DFT results

crystal  space group  case  theory  remark  result  expt.
CuLi<sub>3</sub>S<sub>8</sub>  P2<sub>1</sub>/c, No. 14  wavelength: 633, thickness: 10  r2SCAN meta-GGA  -  minimum plasma energy over polarizations 1.30 eV; median-to-maximum ratio of the plasma frequencies along the three principal axes 0.98; spectral width of the transparent region above the lowest plasmon frequency 0.00 eV; power reflection coefficient at 633 nm 23 %; −ε<sub>1</sub>/ε<sub>2</sub> at 633 nm 0.19; L* value 38  -
PuRb<sub>2</sub>Br<sub>6</sub>  P2<sub>1</sub>/c, No. 14  -  r²SCAN+U  -  average volume of rubidium atoms by Bader partitioning 30.4 Å3; average volume of plutonium atoms by Bader partitioning 19.0 Å3; average volume of bromine atoms by Bader partitioning 42.6 Å3  -
Bi<sub>4</sub>Zn<sub>3</sub>NiSc  R3m, No. 160  -  r²SCAN+rVV10  -  mean atomic volume 26 Å³/atom  -
rutile SnO<sub>2</sub>  -  Sb at the Sn position paired with Ta at the Sn position (Sb<sub>Sn</sub>–Ta<sub>Sn</sub>)  HSE06 hybrid DFT  -  binding energy of the complex ((Sb<sub>Sn</sub>–Ta<sub>Sn</sub>) (q = +2) from Sb<sub>Sn</sub> (q = +1) + Ta<sub>Sn</sub> (q = +1), energy released on pairing) -0.32 eV  -
B20 MnSi(100) surface  -  -  r²SCAN+rVV10  -  E<sub>vac</sub> − E<sub>F</sub> 4.5 eV  -
In<sub>2</sub>Ba<sub>3</sub>Ge<sub>4</sub>  C2/m, No. 12  -  r2SCAN meta-GGA  -  ρλ along the worst axis 32.2 ×10⁻¹⁶ Ω m²  -
Ni3AuN  Pm-3m  -  r2SCAN meta-GGA  -  density of states within about 0.4 eV of the Fermi energy 1.098 states/eV per atom  -
In<sub>5</sub>Cu<sub>3</sub>La<sub>2</sub>  Ibam, No. 72  -  r2SCAN meta-GGA  -  density of states at the Fermi energy 0.42 per eV per atom  -
Hf2ZrN  Cmmm  -  r2SCAN meta-GGA  -  total DOS at the Fermi energy calculated with SOC 0.40 per eV per atom; atomisation energy per atom including spin-orbit effects 6.65 eV atom⁻¹  -
Hg<sub>2</sub>MgPb<sub>3</sub>Te<sub>6</sub>  Cmmm, No. 65  at p = 4 GPa  MACE-MPA-0 (machine-learned potential)  -  mean atomic volume 30 Å³/atom  -
Fe<sub>2</sub>Se<sub>3</sub>S  Pm, No. 6  -  r2SCAN meta-GGA  -  ε<sub>s</sub> 23  -
RhV<sub>3</sub>  Cmcm, No. 63  -  r2SCAN meta-GGA  -  EFG V<sub>zz</sub> (Rh) -3.56 ×10²¹ V/m²; asymmetry parameter of the electric field gradient at Rh 0.49  -
CrCu<sub>3</sub>Li<sub>4</sub>O<sub>8</sub>  R-3m, No. 166  -  r2SCAN meta-GGA  -  electron DOS effective mass 4.0 m_0; N<sub>C</sub> (300 K) 2e+20 cm⁻³; CB1–CB2 separation within the CBM spin channel 0.09 eV; hole effective mass m<sub>p</sub>* 2.9 m_0; m<sub>dh</sub>* 12 m_0; effective density of states in the valence band at 300 K 1.1e+21 cm⁻³  -
NaSb<sub>3</sub>F<sub>10</sub>  P6<sub>3</sub>, No. 173  -  r2SCAN meta-GGA  signs depend on the cell's orientation  r33 Pockels coefficient -3.70 pm/V; r51 Pockels coefficient -2.14 pm/V; r41 Pockels coefficient 1.14 pm/V; r13 Pockels coefficient 0.26 pm/V  -
Sr<sub>2</sub>Cs<sub>2</sub>SbAs  P4mm, No. 99  -  r2SCAN meta-GGA  without LO-TO splitting  top zone-centre optical mode 145 cm^-1  -
Ni<sub>0.746</sub>Ir<sub>0.254</sub>  Fm-3m, No. 225  random mixed crystal  r2SCAN meta-GGA  -  mean atomic volume 12 Å³/atom  -
Hg<sub>3</sub>Tl<sub>2</sub>F<sub>8</sub>  C2/m, No. 12  -  r2SCAN meta-GGA  -  hole effective mass at 16 degrees from the crystallographic a direction 3.5 m_0; m<sub>h</sub>* (16° from c*) 4.2 m_0; b-axis hole effective mass 5.0 m_0  -
C<sub>12</sub>H<sub>22</sub>BN  P2<sub>1</sub>, No. 4  -  r²SCAN+rVV10  -  N 2p electron count per atom (filled states) 3.4; normalized first moment of the occupied N 2p projected density of states about the VBM -4.73 eV  -
TlCaZrF7  Cmcm  -  r2SCAN meta-GGA  -  EFG V<sub>zz</sub> (Zr) -2.59 ×10²¹ V/m²; asymmetry parameter of the electric field gradient at Zr 0.15; magnitude of the Zr quadrupole coupling constant 11.0 MHz; Zr NQR frequency ν<sub>NQR</sub> (highest line) 3.29 MHz  -
Zn<sub>2</sub>LiNaF<sub>6</sub>  C2/c, No. 15  -  r2SCAN meta-GGA  -  Zn 3d electron count per atom (filled states) 9.9; normalized first moment of the occupied Zn 3d projected density of states about the VBM -2.84 eV; F 2p electron count per atom (filled states) 5.8; normalized first moment of the occupied F 2p projected density of states about the VBM -2.06 eV  -
V<sub>2</sub>Nb<sub>2</sub>MgO<sub>8</sub>  C2, No. 5  -  r²SCAN+U shifted to the HSE06 gap  -  index of refraction for b-polarized light (589 nm) 2.15; 589 nm index of refraction with vibration direction nearly normal to (001) 2.66; real part of the refractive index at 589 nm with the electric field 6° off the a axis 3.03  -
Cu3Co3Se8  R-3m  -  r2SCAN meta-GGA  metallic, and in good metals electrons carry most of the heat  Pugh ratio (K/G) 2.90; speed of longitudinal sound waves 4.59 km/s; shear wave velocity 2.23 km/s; v<sub>m</sub> 2.50 km/s; Debye characteristic temperature 284 K; glass limit of κ<sub>lat</sub> 0.73 W/(m K)  -
SrGe<sub>2</sub>O<sub>5</sub>  Pbam, No. 55  -  r²SCAN with independent particles and HSE06's gap, where absorption reaches 1 per μm  by direct transitions alone, 0.28 eV above the indirect gap  photon energy at which the absorption coefficient reaches 1 μm⁻¹ 4.49 eV  -
MoN(0001)–W(110) interface  -  -  r²SCAN+rVV10  -  interfacial work of separation 5.39 J m-2; min(W<sub>sep</sub>, 2γ_metal) 5.39 J m-2; contact angle 68 °; vertical distance across the interface 1.22 Å  -
Pb3Ga3SbSi2O14  P321  -  r²SCAN shifted to the HSE06 gap  -  refractive index n (λ → ∞) 1.95; ε<sub>∞</sub> 3.79; refractive index at 589 nm 1.99; birefringence in the long-wavelength limit 0.003; Δn at 589 nm 0.004; Abbe number 32  -
InAg<sub>4</sub>Mg<sub>3</sub>  P4/mmm, No. 123  -  r2SCAN meta-GGA  -  Mg–Ag nearest-neighbor distance 2.85 Å; Ag–In nearest-neighbor distance 2.91 Å  -
PtRuV<sub>2</sub>  Pmmm, No. 47  superlattice, 4/4 stacking  DFT (PBEsol)  -  density of states within about 0.4 eV of the Fermi energy 1.106 states/eV per atom  -
KNaBeGeBr6  R3  -  revM06  -  theoretical minimum direct band gap 6.217 eV  -
CoBaO<sub>3</sub>  C2, No. 5  -  r²SCAN+U  -  E<sub>hull</sub> 46 meV/atom; crystal density 6.36 g/cm³  CoBaO3 (BaNiO3 type, P63/mmc): density 6.1 g/cm³
FeAgCa<sub>2</sub>O<sub>3</sub>Se  P4/nmm, No. 129  -  HSE06 hybrid DFT  -  theoretical bandgap 2.3 eV  -
Nb<sub>2</sub>InLuO<sub>8</sub>  Cm, No. 8  -  r²SCAN+D3(BJ)-ATM  -  ΔH<sub>f</sub> -2.9 eV atom⁻¹  -
TiFr<sub>2</sub>F<sub>6</sub>  P-3m1, No. 164  -  r²SCAN+U  -  E<sub>hull</sub> 0.0 meV/atom; crystal density 5.71 g/cm³; ΔE<sub>f</sub> with SOC -3.488 eV atom⁻¹  -